First-principles data

[DFT (r2SCAN)] In4SbS8 (space group Cm, #8): volumetric mass density = 3.85 g cm⁻³, energy relative to competing phases = 103 meV per atom, cohesive energy (E_coh) = 3.30 eV/atom, density of states at the Fermi level = 0.18 per eV per atom
[DFT (PBEsol)] Y3ScAg2 (space group P4/mmm), (110) surface, 10.0 Å film: surface energy γ = 1.07 J m⁻²
[hybrid DFT (HSE06)] NaLiWS4 (space group Cmcm): calculated direct band gap = 2.64 eV, calculated band gap with SOC = 2.38 eV, calculated minimum direct band gap with spin-orbit coupling = 2.63 eV
[DFT (r2SCAN)] CsGdO2 (space group R-3m, #166): ⟨μ_spin(Gd)⟩ including induced moments = 7 μ_B
[DFT (PBEsol)] Ir3Co (space group R-3m, #166): magnetic moment = 0.40 μ_B/atom
[r2SCAN+U, at the ground state's structure] Li3GdI3Br3 (space group R3, #146): Ce(III) 5d level depth below E_C (est.) = 0.64 eV
[DFT (PBEsol)] Rb4RhO4 (space group C2/m, #12) (remark: doubtful): m_e* = 3.82 mₑ
[DFT (r2SCAN)] La3Ir4Al7 (space group C2/m, #12): hyperbolic bandwidth = 0.00 eV, interband ε_2 averaged over 800–2500 nm = 46
[r2SCAN+rVV10 shifted to the HSE06 gap] Ga2Te5 (space group C2/m, #12): calculated E_onset − E_g = 0.44 eV, optical absorption edge at 10 μm⁻¹ (direct transitions only) = 2.00 eV
[DFT-LDA] KAlSeTe (space group P2_1, #4): reciprocal of the direction-averaged inverse hole effective mass = 1.360 mₑ
[DFT (r2SCAN)] MgPt6Sb (space group P4/mmm, #123): N(E_F) = 0.51 per eV per atom
[r2SCAN+D3(BJ)] TeSe2 (space group C2, #5), -2.25% biaxial strain in the (010) plane: strain energy = 5.407 meV per atom, avg. in-plane stress (+ = tension) = -1.336 GPa
[r2SCAN with HSE06 band edges] 4H-ZnS (space group P63mc), S on Zn's site, site 2b at 1/3 2/3 0.25: emission FWHM at 300 K for hole capture in charge state -1 = 0.53 eV
[hybrid DFT (HSE06)] Sb4S3 (space group Pnma): calculated direct band gap = 2.11 eV
[r2SCAN+rVV10] Sr2SeBr2F (space group Ibam, #72): bromine electric field gradient (V_zz) = -3.75 ×10²¹ V/m², EFG asymmetry parameter η at the Br site = 0.71, magnitude of the Br quadrupole coupling constant = 28.0 MHz, highest-frequency Br NQR line = 15.1 MHz, fluorine electric field gradient (V_zz) = -1.36 ×10²¹ V/m², EFG asymmetry parameter η at the F site = 0.81
[hybrid DFT (HSE06)] NdZnSbO (space group P4/nmm), holes: 600 K Seebeck coefficient when doped to 1e+18 carriers per cubic centimeter = 668 uV/K, 600 K Seebeck coefficient when doped to 1e+19 carriers per cubic centimeter = 470 uV/K, 600 K Seebeck coefficient when doped to 1e+20 carriers per cubic centimeter = 274 uV/K, 600 K Seebeck coefficient when doped to 1e+21 carriers per cubic centimeter = 89 uV/K
[hybrid DFT (HSE06)] C10H12IN3O (space group P-1, #2): calculated bandgap energy = 3.34 eV
[r2SCAN+rVV10] ZnAlSbTe (space group R3m, #160): energy above the convex hull = 9 meV per atom, cohesive energy (E_coh) = 3.06 eV/atom, volumetric mass density = 4.95 g cm⁻³, formation enthalpy with spin-orbit coupling = -0.371 eV/atom
[r2SCAN with HSE06's shift] melt-quenched amorphous Zn0.72In0.23W0.05O1.215 (remark: a learned potential made the glass): refractive index at a wavelength of 633 nm = 2.093
[DFT (PBEsol)] In3GaP3As (space group Cm), +2.4% biaxial strain in the (001) plane: lowest optical phonon frequency at Γ (imaginary shown as negative) = 51.01 cm^-1
[hybrid DFT (HSE06)] Sc2HfSiO7 (space group Cm), neutral O vacancy (site 5 of 5), 44-atom cell, from the pure elements: defect formation enthalpy ΔH_f = 6.55 eV
[DFT (r2SCAN)] Tb2Ni2Zn (space group Immm, #71): interband contribution to ε_2 at 3 eV = 14, interband contribution to ε_2 at 5 eV = 5.1
[DFT (r2SCAN)] VCu3Zn2 (space group P4/mmm, #123): Drude plasma frequency = 5.46 eV, Fermi-surface rms average of v_F = 5.64 ×10⁵ m/s, ρ·λ = 10.9 ×10⁻¹⁶ Ω m², smallest intraband plasma frequency = 3.61 eV, max. plasma freq. = 6.17 eV, ρλ along the most favorable axis = 9.07 ×10⁻¹⁶ Ω m²
[DFT (r2SCAN)] K2MnI5 (space group I4mm, #107): Curie temperature T_C = 144 K, mean-field ordering temperature = 185 K, Weiss temperature θ_W = 185 K, magnon bandwidth = 46 meV, spin-wave stiffness = 231 meV Å², exchange stiffness constant A_ex = 1.1 pJ/m
[r2SCAN with spin–orbit coupling] body-centered orthorhombic BeH2, n-type conduction: peak relaxation-time-normalized power factor at 300 K = 9.4 ×10¹⁰ W/(m K² s), peak relaxation-time-normalized power factor at 600 K = 31 ×10¹⁰ W/(m K² s), peak relaxation-time-normalized power factor at 900 K = 59 ×10¹⁰ W/(m K² s)
[DFT (r2SCAN)] gallosilicate sodalite Na4Ga3Si3O12Cl, at 600 K: median free path of the heat carriers = 33 nm, median v_g (heat carriers) = 2.7 km/s, median τ of heat-carrying phonons = 9.6 ps
[r2SCAN shifted to the HSE06 gap with spin–orbit coupling] CaBiSe2F (space group P4/nmm, #129): absorption coefficient at 589 nm from direct transitions = 62 per μm, photovoltaic efficiency limit of a 0.5 μm film from direct optical transitions = 12.4 %
[DFT (r2SCAN)] BaSrSe2O8 (space group R-3): lowest optical phonon frequency at Γ (imaginary shown as negative) = 59.61 cm^-1, orientationally averaged electronic relative permittivity ε_r,∞ = 2.805, zero-frequency electronic refractive index (directional average) = 1.675, Δn (n_e − n_o) = -0.035
[DFT (r2SCAN)] Ag2Se2O7 (space group P2_1/c, #14): Se–O nearest-neighbor distance = 1.63 Å, Ag–O nearest-neighbor distance = 2.37 Å
[vdW-DF2] PdNiGe2 (space group P2_1/m, #11), at 6 GPa: calculated bandgap energy = 0.00 eV
[DFT (r2SCAN)] ZrTiPd2Cu2In2 (space group P-4m2, #115): wavelength of the dip in reflectivity = 470 nm, reflectance at the local minimum of the reflection spectrum = 38 %
[DFT (PBEsol)] WRu2Ga (space group Fm-3m, #225): lowest optical phonon frequency at Γ (imaginary shown as negative) = 120.8 cm^-1